formula & space group & theory & result \\
\hline
LiAlSnPbO6 & R3 & PBEsol & cell volume (hexagonal axes, Z = 3) 335.0 Å³ \\
Cd₂Be₅Te₇ & R3m & MACE-MPA-0 (machine-learned potential) & unit cell volume (hexagonal axes) 1107 Å³; number of atoms in the cell 42 \\
CsB₂F₇ & Fdd2 & PBE & volume of the conventional unit cell (80 atoms) 1756 Å³; volume per atom 21.95 Å³ \\
Ga₄AlAsSb₄ & Cm & r2SCAN & unit cell volume 555.9 Å³; number of formula units Z 2 \\
K₂SnCl₄ & Cmmm & r²SCAN+rVV10 & cell volume V 475.2 Å³; number of atoms in the cell 14 \\
Ba₂Cu & C2/m & HSE06 & volume of the conventional unit cell 251.4 Å³; number of atoms in the cell 6 \\
NaAgO & F4̄3m & RPBE & volume of the unit cell 196.3 Å³; number of formula units Z 4 \\
Ni4SiP7 & R3 & r2SCAN & unit cell volume (hexagonal axes, Z = 3) 487.8 Å³; volume per atom 13.55 Å³ \\
Cu₃SbTe₄ & I4̄2m & r²SCAN+D3(BJ) & unit cell volume (Z = 2) 437.5 Å³ \\
TaWTe₄ & P6̄m2 & rev-vdW-DF2 & unit-cell volume 158.8 Å³; number of formula units Z 1; volume per atom 26.46 Å³ \\
Rh₃Al₅ & P4mm & MS-B86bl & conventional cell volume 118.9 Å³; number of formula units Z 1; volume per atom 14.87 Å³ \\
Nb₂Zn & P4/nmm & LDA & cell volume 97.15 Å³; number of atoms in the cell 6; volume per atom 16.19 Å³ \\
Rh₁₀SnPb & C2/m & r2SCAN & volume of the unit cell (Z = 2) 356.8 Å³; volume per atom 14.87 Å³ \\
Cr₂Mn₄Al₃ & P3̄m1 & PET-OMat-S (machine-learned potential) & volume of the unit cell (Z = 1) 107.8 Å³; volume per atom 11.98 Å³ \\
Ra2Fe2OSe2F2 & I4/mmm & r2SCAN & volume of the conventional unit cell (18 atoms) 363.1 Å³ \\
Cs₂Bi₄S₇ & C2/m & r²SCAN+rVV10 & volume of the unit cell 774.8 Å³; number of atoms in the cell 26; volume per atom 29.80 Å³ \\
LaH₂I & R3̄m & LDA & volume of the conventional unit cell (hexagonal axes, 24 atoms) 466.6 Å³; volume per atom 19.44 Å³ \\
Hf₂ZrTi₃H₆ & Pm & SevenNet-l3i5 (machine-learned potential) & cell volume (12 atoms) 137.5 Å³; volume per atom 11.46 Å³ \\
SnCdSe₂ & P6₃mc & vdW-DF2 & unit cell volume (8 atoms) 286.1 Å³; volume per atom 35.76 Å³ \\
Sc3ZnAl3Si2 & P-62m & PBEsol & volume of the unit cell (9 atoms) 151.5 Å³ \\
Pb(OH)₂ & Fdd2 & PBE & unit cell volume (Z = 8) 556.4 Å³ \\
GaIn₃N₃As & Pm & r²SCAN+rVV10 & cell volume 135.0 Å³; number of atoms in the cell 8 \\
CsAcSeTe & R3m & PET-OMat-S (machine-learned potential) & cell volume (hexagonal axes, 12 atoms) 516.1 Å³ \\
AlBP₂ & P6̄m2 & PBE+D4 & cell volume (Z = 1) 76.76 Å³; volume per atom 19.19 Å³ \\
PbSn₅Se₆ & C2/m & SevenNet-l3i5 (machine-learned potential) & cell volume V 676.7 Å³; number of atoms in the cell 24 \\
Ba₂MgInAl₆ & C222 & PBEsol & cell volume (20 atoms) 485.1 Å³ \\
DyCo5P3 & Pnma & r2SCAN & volume of the conventional unit cell (Z = 4) 432.0 Å³ \\
Na4U3RuN8 & R-3m & r2SCAN & unit cell volume (hexagonal axes) 660.0 Å³; number of formula units Z 3 \\
MgCl₂ & P4₂/mnm & PBE & unit cell volume (Z = 2) 134.8 Å³; volume per atom 22.47 Å³ \\
pyrochlore Lu₂Sn₂O₇ & - & r2SCAN & cell volume V 1093 Å³; number of formula units Z 8 \\
NiAu₂In & P4/mmm & HSE06 & cell volume (4 atoms) 66.41 Å³ \\
LaPdP & P-6m2 & r2SCAN & conventional cell volume 63.54 Å³; number of formula units Z 1 \\